Computed values

r²SCAN run on Pd2RbS3 (R-3m, no. 166) finished: formation enthalpy = -0.73 eV per atom
r²SCAN run on W32C15O (C2), no spin finished: formation enthalpy = -0.01 eV per atom
r²SCAN run on Ag2RbCsBr6 (I-4m2, no. 119) finished: formation enthalpy = -1.19 eV per atom
SevenNet-0 (machine-learned potential) run on In2CuNi2 (P3m1, no. 156) finished: formation enthalpy = -0.09 eV per atom
r²SCAN run on RhZr (Pnma, no. 62) finished: formation enthalpy = -0.87 eV per atom
r²SCAN+rVV10 run on Bi2Sc2Ba2As (I4/mmm, no. 139) finished: formation enthalpy = -1.15 eV per atom
r²SCAN+U run on double perovskite ReCoCa2O6 finished: formation enthalpy = -2.43 eV per atom
r²SCAN run on Rh6Ti5Sc (Cmmm, no. 65) finished: formation enthalpy = -0.83 eV per atom
r²SCAN run on terbium pyrogermanate (Tb2Ge2O7) (P4_12_12, no. 92) finished: formation enthalpy = -2.85 eV per atom
r²SCAN+U run on CsNp2O7 (Pm) finished: formation enthalpy = -2.61 eV per atom
r²SCAN run on Sn7Pd4La3 (C2/m, no. 12) finished: formation enthalpy = -0.78 eV per atom
RPA@r²SCAN run on silver(II) fluoride (AgF2) (Immm, no. 71) finished: formation enthalpy = -1.01 eV per atom [measured: AgF2 (Pbca): formation enthalpy = -359.6 kJ/mol (298 K)]